| crystal | space group | case | method | result |
|---|---|---|---|---|
| mullite-type PbAlO(BO3) | - | - | r²SCAN | elastic stiffness c33 151 GPa; elastic stiffness c44 92.2 GPa; elastic stiffness c66 61.6 GPa |
| Zr11Os4 | Fm-3m, #225 | - | r²SCAN | wavenumber shift per unit pressure of the highest-lying mode 1.9 cm-1/GPa; Grueneisen coefficient of the highest-lying vibrational mode 1.13; K 143 GPa |
| ZrTiGa6 | P4/mmm, #123 | - | r²SCAN | 450 nm reflectance 57 %; 550 nm reflectance 52 %; 633 nm reflectance 54 %; 650 nm reflectance 55 % |
| Ba2Mg3AlGe4 | P-4m2, #115 | - | r²SCAN | magnitude of the Al quadrupole coupling constant 0.467 MHz; frequency of the uppermost Al NQR line 0.140 MHz |
| YCuSi | P6_3/mmc, #194 | Y(3d) photoemission peak, reference: yttrium, in space group 194 | r²SCAN | binding energy with respect to E_F 156.05 eV; chemical shift of the core level 0.25 eV; initial-state component of the XPS chemical shift -0.08 eV; screening correction to the initial-state core-level shift 0.32 eV |
| Sr3Ti2SnO9 | P-3m1, #164 | - | MACE-MPA-0 (machine-learned potential) | atomic volume 13 Å³ per atom |
| SrAl2Se2S2 | Cccm | at 300 K | r2SCAN+rVV10 | frequency below which phonons contribute 50% of κ_L in 100 nm grains 61 cm^-1; frequency below which phonons contribute 90% of κ_L in 100 nm grains 183 cm^-1 |
| Tl2CdBr3F | Immm, #71 | - | r2SCAN+rVV10 | calculated band-gap energy 2.9 eV |
| Ba6Pt2AuN | R3 | - | r²SCAN | main component V_zz of the EFG tensor at N -0.36 ×10²¹ V/m²; asymmetry parameter η of the N EFG tensor 0.00; magnitude of the N quadrupole coupling constant 0.180 MHz; frequency of the uppermost N NQR line 0.135 MHz |
| La2ScZn3 | P6_3/mmc, #194 | - | r²SCAN | magnitude of the Sc quadrupole coupling constant 2.41 MHz; frequency of the uppermost Sc NQR line 0.516 MHz; main component V_zz of the EFG tensor at Zn 3.69 ×10²¹ V/m²; asymmetry parameter η of the Zn EFG tensor 0.60; magnitude of the Zn quadrupole coupling constant 10.9 MHz; frequency of the uppermost Zn NQR line 3.08 MHz |
| FeU2S5 | C2/c, #15 | - | r²SCAN | hole effective mass m_h* at 7° from the (001) normal 3.0 m₀; m_h* (7° from a) 3.6 m₀; m*_h,b 11 m₀ |
| CsKSiO3 | P-1, #2 | - | r²SCAN | electron band mass 0.44 m₀ |
| LaCdIn2Al4 | P4/mmm, #123 | - | r²SCAN | a 4.794 Å; c-axis length 8.083 Å; mass per unit volume 5.264 g/cm³; average nearest-neighbor distance ⟨d_NN⟩ 2.837 Å; minimum distance from La to its nearest neighbors 3.595 Å; longest La bond length in the first coordination shell 4.042 Å |
| Y4Co3Ge8 | Pmm2, #25 | - | r²SCAN | ε″ (interband, 3 eV) 15; ε″ (interband, 5 eV) 11 |
| Ca2Cu4GeSi | P-3m1, #164 | - | r²SCAN | ε″ (interband, 0.5 eV) 22; ε″ (interband, 0.75 eV) 16; ε″ (interband, 1 eV) 9.7; ε″ (interband, 1.25 eV) 11; ε″ (interband, 1.5 eV) 14; ε″ (interband, 2 eV) 11 |
| KCmSiS4 | P2_1, #4 | - | r2SCAN+rVV10 | electron DOS effective mass 11 m₀; conduction band effective density of states N_c at room temperature 9.1e+20 per cm³; separation between the lowest conduction band and the next one of the same spin 0.01 eV; hole effective mass m_h* 1.8 m₀; hole DOS effective mass 3.6 m₀; effective density of states in the valence band at room temperature 1.7e+20 per cm³ |